DFT results

1. FePt [No. 221]: GGA-PBEsol (remark: not the ground state) unit-cell volume (2 atoms) 27.31 Å³
2. MoN$_{4}$Zn$_{3}$ [No. 26]: WC volume of the unit cell 197.9 Å³, number of atoms in the cell 16, volume per atom 12.37 Å³
3. Ag$_{3}$LiO$_{2}$ [No. 38]: HISS volume of the conventional unit cell 167.7 Å³, number of formula units Z 2
4. Cu$_{2}$HgO$_{4}$Pd [No. 5]: r²SCAN volume of the unit cell (32 atoms) 402.6 Å³, volume per atom 12.58 Å³
5. AlAuSi$_{2}$ [No. 6]: r²SCAN unit-cell volume (Z = 20) 1520 Å³
6. AlIn$_{2}$P$_{3}$ [No. 156]: r²SCAN cell volume (6 atoms) 143.3 Å³
7. Cd₄Te₂SeS [Pm]: r²SCAN+rVV10 unit-cell volume 243.9 Å³, number of formula units Z 1
8. Rb3SeO4H [P-43m]: r²SCAN unit cell volume (Z = 1) 197.7 Å³
9. AgAlCs$_{2}$Sb$_{2}$ [No. 72]: r²SCAN+rVV10 unit cell volume (24 atoms) 805.4 Å³, volume per atom 33.56 Å³
10. Sc6Fe2Hg [Immm]: r²SCAN conventional cell volume 741.6 Å³, number of formula units Z 4
11. BaO$_{2}$Sc$_{2}$ [No. 139]: LAK unit cell volume 255.3 Å³, number of atoms in the cell 10
12. CdHg$_{2}$Se$_{3}$ [No. 156]: GGA-PBEsol unit cell volume 171.6 Å³, number of atoms in the cell 6, volume per atom 28.60 Å³
13. Nb$_{4}$S$_{15}$Ta$_{2}$ [No. 8]: r²SCAN cell volume V (42 atoms) 972.6 Å³, volume per atom 23.16 Å³
14. F$_{3}$HgNa [No. 161]: PET-MAD-S 1.6 (machine-learned potential) volume of the conventional unit cell (hexagonal axes, Z = 6) 438.7 Å³, volume per atom 14.62 Å³
15. hafnium triselenide [No. 11]: rVV10 unit-cell volume (Z = 2) 195.2 Å³, volume per atom 24.40 Å³
16. BaPbSn2O6 [Amm2]: vdW-DF-C09 cell volume V (Z = 2) 285.9 Å³, volume per atom 14.29 Å³
17. Cu$_{2}$GaTe$_{4}$Y [No. 10]: HSE06 volume of the unit cell (8 atoms) 220.3 Å³
18. Ca$_{3}$H$_{4}$O$_{5}$ [No. 164]: r²SCAN+rVV10 cell volume (Z = 1) 134.6 Å³, volume per atom 11.22 Å³
19. AgCuNi$_{6}$ [No. 2]: SevenNet-l3i5 (machine-learned potential) cell volume V (Z = 1) 94.17 Å³
20. InIr$_{2}$U$_{2}$ [No. 127]: r²SCAN volume of the unit cell 211.7 Å³, number of formula units Z 2
21. ordered Hg$_{0.8}$Zn$_{0.2}$Te [No. 166]: r²SCAN unit cell volume (hexagonal axes, 30 atoms) 822.3 Å³, volume per atom 27.41 Å³
22. In$_{2}$SSe [No. 160]: PBE+D3(BJ) cell volume V (hexagonal axes) 329.2 Å³, number of formula units Z 3
23. In$_{3}$LaRh$_{2}$ [No. 191]: HSE06 volume of the unit cell 129.7 Å³, number of formula units Z 1
24. Mo₃ReS₈ [Cm]: PBE+D3(BJ) volume of the conventional unit cell (Z = 2) 406.6 Å³, volume per atom 16.94 Å³
25. O$_{4}$Y$_{2}$Zn [No. 227]: MACE-MPA-0 (machine-learned potential) unit-cell volume (Z = 8) 820.8 Å³
26. Cu$_{8}$Pd [No. 139]: MACE-MPA-0 (machine-learned potential) volume of the unit cell (Z = 2) 224.1 Å³
27. Cu$_{3}$NbSTe$_{3}$ [No. 160]: r²SCAN volume of the conventional unit cell (hexagonal axes, 24 atoms) 601.2 Å³, volume per atom 25.05 Å³
28. CuZnI3 [C2221]: r²SCAN+rVV10 unit cell volume 638.8 Å³, number of formula units Z 4
29. ordered SnS$_{0.25}$Se$_{1.75}$ [No. 6]: rev-vdW-DF2 cell volume (12 atoms) 318.1 Å³, volume per atom 26.51 Å³
30. ordered Cd$_{0.75}$Mg$_{0.25}$Se [No. 160]: r²SCAN unit-cell volume (hexagonal axes) 676.8 Å³, number of atoms in the cell 24
31. Cs$_{2}$Pd$_{2}$PtSe$_{4}$ [No. 69]: rev-vdW-DF2 volume of the unit cell 1050 Å³, number of formula units Z 4
32. alpha-iron(II) sulphate [No. 63]: r²SCAN unit-cell volume (24 atoms) 276.7 Å³